Simulation summary

| crystal | symmetry | method | maximum polar-mode LO frequency ω_LO [cm-1] |
|---|---|---|---|
| Ag3TaSe3S | R3m | r²SCAN and r²SCAN+rVV10 | 388 |
| BiTa7O19 | P-6c2 | r²SCAN | 992 |
| Co(BF4)F | C2/c | r²SCAN+U and HSE06 | 1150 |
| copper tetraborate (CuB4O7) | Cmcm | r²SCAN and HSE06 | 1326 |
| potassium lutetium double phosphate (K3Lu(PO4)2) | P2_1/m | r²SCAN | 1159 |
| SrAlH5 | Pbcm | r²SCAN | 1821 |
| CdInAsS | R3m | r²SCAN and r²SCAN+rVV10 | 314 |
| BaAg2ZnF8 | P-1 | r²SCAN and HSE06 | 516 |
| ordered Ta0.5Nb0.5VO3 | R3 | r²SCAN+U and HSE06 | 677 |
| RbBe2B2O4(BO3) | Pmn2_1 | r²SCAN | 1581 |
| copper(II) arsenate (Cu3(AsO4)2) | P-1 | r²SCAN and HSE06 | 936 |
| lithium hexahydridoplatinate(IV) (Li2PtH6) | Fm-3m | r²SCAN | 1950 |